Calculated properties

Calculations on AlHf₁₁SiTi₃₅ (space group Pm, No. 6) with r²SCAN yield a cell volume V (Z = 1) of 877.9 Å³.

Calculations on SeTe (space group P2, No. 3) with optB86b-vdW yield a unit cell volume (6 atoms) of 176.9 Å³.

With LDA, we obtain for Ge₅PbSi₂ (space group Pmm2, No. 25) a unit cell volume of 182.5 Å³, a number of formula units Z of 1 and a volume per atom of 22.81 Å³.

Calculations on Ti4W5 (space group I4/mmm) with HSE yield a cell volume V (Z = 2) of 289.9 Å³ and a volume per atom of 16.10 Å³.

With MACE-MPA-0 (machine-learned potential), we obtain for EuPb3 (space group P4/mmm) a cell volume V (Z = 1) of 122.4 Å³.

With PET-OMat-S (machine-learned potential), we obtain for InGaSTe (space group Pm) a volume of the unit cell of 246.3 Å³ and a number of formula units Z of 2.

With r2SCAN+rVV10, we obtain for Hf₃S₅ (space group P-1, No. 2) a volume of the unit cell (16 atoms) of 329.1 Å³.

Calculations on NbAs (niobium monoarsenide) (space group I4₁md, No. 109) with GGA-PBEsol yield a unit cell volume of 137.3 Å³, a number of atoms in the cell of 8 and a volume per atom of 17.16 Å³.

Calculations on rock-salt zirconium(III) nitride (space group Fm-3m, No. 225) with SCAN yield a cell volume (Z = 4) of 96.32 Å³ and a volume per atom of 12.04 Å³.

Calculations on Al₃LuPd₂ (space group P6/mmm, No. 191) with r²SCAN yield a volume of the conventional unit cell (Z = 3) of 309.4 Å³.

With r2SCAN+rVV10, we obtain for Bi₄SSe₅ (space group C2/m, No. 12) a unit cell volume of 594.4 Å³, a number of atoms in the cell of 20 and a volume per atom of 29.72 Å³.

With HSE, we obtain for Bi₄C₄O₁₆Si (space group I-42d, No. 122) a volume of the unit cell (Z = 4) of 1756 Å³ and a volume per atom of 17.56 Å³.